Calculated properties

| compound | symmetry | system | functional | remark | result |
|---|---|---|---|---|---|
| Er1 K1 Te2 | R-3m, No. 166 | - | r2SCAN+rVV10 | - | 50 K vibrational entropy 30.4 J/(mol K); 100 K vibrational entropy 78.4 J/(mol K); 200 K vibrational entropy 140.8 J/(mol K); 298 K vibrational entropy 179.2 J/(mol K); 600 K vibrational entropy 248.4 J/(mol K); 1000 K vibrational entropy 299.2 J/(mol K) |
| Mn2 Ni3 Zn1 | P4/mmm, No. 123 | - | r2SCAN meta-GGA | - | energy above the ground-state hull 10 meV atom⁻¹; energy of cohesion 3.92 eV/atom; N(EF) 0.34 per eV per atom; γ_band 4.86 mJ/(mol K²); mass density 8.02 g/cm^3 |
| Ca2 Pt3 Sn5 | Pnma, No. 62 | - | r2SCAN meta-GGA | - | energy above the ground-state hull 0.0 meV atom⁻¹; energy of cohesion 4.52 eV/atom; N(EF) 0.26 per eV per atom; γ_band 6.2 mJ/(mol K²); mass density 9.49 g/cm^3; formation energy per atom including spin-orbit coupling -0.754 eV/atom |
| Z phase (TaCrN) | - | ε_biax = -0.5% in the (100) plane | PBEsol+DMFT | - | coefficient of the T-linear term in the electronic heat capacity 2.709 mJ/(mol K²) |
| alpha-Na2MgPb | - | - | r2SCAN meta-GGA | - | CV at 50 K 43.6 J/(mol K); CV at 100 K 75.2 J/(mol K); CV at 200 K 92.0 J/(mol K); CV at 298 K 96.0 J/(mol K); CV at 600 K 98.8 J/(mol K); CV at 1000 K 99.6 J/(mol K) |
| Sr3In2Ga9 | Immm | - | r2SCAN meta-GGA | - | energy above the ground-state hull 84 meV atom⁻¹; energy of cohesion 2.96 eV/atom; N(EF) 0.34 per eV per atom; γ_band 11.2 mJ/(mol K²); mass density 5.89 g/cm^3 |
| Ti2Co2NiCuInGa | Pmm2 | double counting: fixed, bands: r2scan, kelvin: 600 | r2SCAN+DMFT at 600 K with a fixed double counting | - | magnetic-ion character at the poorer band edge in DMFT, set to 0 if gapless or if a wide band determines the gap 0.00 %; electronic heat capacity coefficient by DMFT 36.0 mJ/(mol K²) |
| Cr1 Cu1 Sn1 Te4 | Imma, No. 74 | - | r2SCAN+rVV10 | - | energy above the ground-state hull 25 meV atom⁻¹; energy of cohesion 3.32 eV/atom; N(EF) 0.22 per eV per atom; γ_band 3.57 mJ/(mol K²); mass density 6.46 g/cm^3; formation energy per atom including spin-orbit coupling -0.267 eV/atom |
| non-crystalline silicon zirconium boron oxynitride (Si0.69Zr0.24B0.07O1.196N0.513) | - | - | r2SCAN+rVV10 | a learned potential made the glass | phonon entropy Sph (T = 300 K) 1.70 k_B per atom; zero-point energy per atom 99.3 meV atom⁻¹ |
| K2CaCu2Se4 | C2/m | - | r2SCAN+rVV10 | - | energy above the ground-state hull 70 meV atom⁻¹; energy of cohesion 3.62 eV/atom; N(EF) 0.68 per eV per atom; γ_band 14.49 mJ/(mol K²); mass density 4.19 g/cm^3 |
| Cr3 Ga1 N1 | Cmcm, No. 63 | - | PBEsol+DMFT | - | coefficient of the T-linear term in the electronic heat capacity 24.330 mJ/(mol K²) |
| Ga3 Si1 Sr2 | P-6m2, No. 187 | - | r2SCAN meta-GGA | - | energy above the ground-state hull 33 meV atom⁻¹; energy of cohesion 3.37 eV/atom; N(EF) 0.36 per eV per atom; γ_band 5.16 mJ/(mol K²); mass density 4.61 g/cm^3 |